Computed values

At the r2SCAN level, Mo<sub>2</sub>IrCu [P4mm, No. 99] shows a volume of the conventional unit cell (Z = 1) of 57.54 Å³ and a volume per atom of 14.39 Å³. At the PBEsol level, TaAgPdCu [P4/nmm, No. 129] shows a volume of the conventional unit cell of 119.0 Å³ and a number of formula units Z of 2.